Crystal, Symmetry, Theory, Crystallographic density Dx [g/cm³], Energy above the lowest-energy combination of other phases [meV per atom]
thulium hafnate, Ama2, r²SCAN, 9.73, 50